First-principles data

Fe$_{3}$Ni$_{5}$ in P4/mmm was studied in DFT (PBEsol), where its cell volume V (Z = 1) equals 85.19 Å³ and its volume per atom equals 10.65 Å³. Within DFT (PBEsol), L12 ScPt$_{3}$ is found to have a cell volume V of 61.76 Å³ and a number of atoms in the cell of 4. Within r²SCAN+rVV10, NiSi$_{2}$P$_{2}$ in P2$_{1}$/c is found to have a cell volume V (10 atoms) of 149.6 Å³ and a volume per atom of 14.96 Å³. Within BLYP, NbAs in I41md is found to have a cell volume V of 150.8 Å³ and a number of formula units Z of 4. V$_{4}$AlGa$_{5}$ in P1 was studied in DFT (r2SCAN), where its cell volume V equals 142.8 Å³ and its number of formula units Z equals 1. C$_{6}$H$_{16}$Al$_{2}$Cl$_{4}$N$_{2}$ in P-1 was studied in HSE06+D3(BJ), where its cell volume V equals 336.3 Å³, its number of atoms in the cell equals 30 and its volume per atom equals 11.21 Å³. Within r²SCAN+U, YbMnO$_{4}$ in I4$_{1}$/amd is found to have a cell volume V of 303.4 Å³ and a number of atoms in the cell of 24. Within DFT (PBE), HfWS$_{4}$ in P-4m2 is found to have a cell volume V (Z = 1) of 112.1 Å³ and a volume per atom of 18.69 Å³. Within rVV10, Hf$_{2}$VS$_{4}$Se$_{2}$ in C2/m is found to have a cell volume V (18 atoms) of 398.4 Å³ and a volume per atom of 22.13 Å³. Within rev-vdW-DF2, Ac2SiCl2 in P-3m1 is found to have a cell volume V (5 atoms) of 155.5 Å³. Within HSE03, ScInSe$_{2}$ in P6$_{3}$/mmc is found to have a cell volume V of 204.1 Å³ and a number of formula units Z of 2. Within r²SCAN+rVV10, La$_{4}$Cu$_{3}$Sb$_{8}$ in I-42m is found to have a cell volume V (30 atoms) of 783.6 Å³ and a volume per atom of 26.12 Å³. NbWCo$_{4}$ in F-43m was studied in DFT (PBEsol), where its cell volume V equals 285.8 Å³, its number of atoms in the cell equals 24 and its volume per atom equals 11.91 Å³. LiSiB6 in Imma was studied in DFT (r2SCAN), where its cell volume V (Z = 8) equals 570.9 Å³. Ni$_{8}$As$_{2}$P in C2/m was studied in DFT (r2SCAN), where its cell volume V equals 250.0 Å³ and its number of atoms in the cell equals 22. Within HSEsol, YIn$_{15}$Te$_{8}$Se$_{16}$ in Cm is found to have a cell volume V of 2756 Å³ and a number of atoms in the cell of 80. BaPb$_{2}$N$_{2}$ in P-3m1 was studied in BEEF-vdW, where its cell volume V equals 117.7 Å³ and its number of formula units Z equals 1. TiMo$_{6}$ in C2/m was studied in MACE-MPA-0 (machine-learned potential), where its cell volume V equals 220.2 Å³, its number of atoms in the cell equals 14 and its volume per atom equals 15.73 Å³. PtAg$_{2}$CuAl$_{4}$ in P3m1 was studied in hybrid DFT (HSE06), where its cell volume V equals 127.9 Å³ and its number of atoms in the cell equals 8. zirconium titanate (ZrTiO$_{4}$) in P2$_{1}$2$_{1}$2 was studied in DFT (PBE), where its cell volume V equals 138.8 Å³ and its number of atoms in the cell equals 12. Within r²SCAN+rVV10, zinc-blende germanium carbide is found to have a cell volume V (8 atoms) of 96.32 Å³. Within DFT (r2SCAN), strontium pyroniobate (Sr$_{2}$Nb$_{2}$O$_{7}$) in C2/m is found to have a cell volume V (22 atoms) of 392.5 Å³. silver(I) sulfide (Ag$_{2}$S) in Cmcm was studied in r²SCAN+rVV10, where its cell volume V equals 232.3 Å³, its number of formula units Z equals 4 and its volume per atom equals 19.36 Å³. Within DFT-LDA, MgZnCdSe$_{3}$ in P1 is found to have a cell volume V of 299.6 Å³, a number of formula units Z of 2 and a volume per atom of 24.97 Å³.